MACE-MPA-0 (machine-learned potential) gives orthorhombic Al2Sr2O5 (space group Immm, orthorhombic) a unit cell volume of 365.1 Å³ and a number of atoms in the cell of 18.

r2SCAN predicts that cubic SnSi (space group F-43m, cubic) has a cell volume V of 217.8 Å³ and a number of formula units Z of 4.